Calculated properties

- rhombohedral KTbS$_2$(0001) on zircon-type TbAsO$_4$(100): r2SCAN+rVV10 interface separation energy 0.211 J/m², d$_{min}$ (film–substrate) 2.79 Å, interface dipole -0.989 eV